Calculations on YFe4B2 (No. 65) with r2SCAN yield a site moments (Y) of -0.15 μB and a site moments (B) of -0.19 μB.
Calculations on Cr3Fe3GeAs2 (No. 189) with r2SCAN yield a site moments (Cr) of 3.45 μB, a site moments (Fe) of -2.19 μB and a site moments (As) of -0.07 μB.
With r²SCAN+rVV10, we obtain for Ca6RhSb2 (No. 189) a site moments (Rh) of -0.20 μB and a site moments (Sb) of 0.04 μB.
Calculations on Sc3AuC (No. 221) with r2SCAN yield a site moments (Sc) of 0.14 μB and a site moments (Au) of 0.11 μB.
With r²SCAN+U, we obtain for FeRhF6 (No. 163) a site moments (Fe) of 4.06 μB, a site moments (Rh) of 0.08 μB and a site moments (F) of 0.08 μB.
Calculations on CoSiF6·6H2O (No. 2) with r²SCAN+U+rVV10 yield a site moments (Co) of 2.65 μB.
With r2SCAN, we obtain for Sc3TiGa4 (No. 51) a site moments (Ti) of 1.13 μB.
With r2SCAN, we obtain for CmPN3 (No. 4) a site moments (Cm) of 5.97 μB.
Calculations on Cr5B2P (No. 140) with r2SCAN yield a site moments (B) of -0.07 μB and a site moments (P) of -0.06 μB.
Calculations on NaLiIrF6 (No. 163) with r2SCAN yield a site moments (Ir) of 0.52 μB and a site moments (F) of 0.04 μB.
Calculations on MnRh3Ga2 (No. 164) with r2SCAN yield a site moments (Mn) of 3.92 μB.
With r2SCAN, we obtain for La2Y2Co (No. 12) a site moments (Co) of 0.10 μB.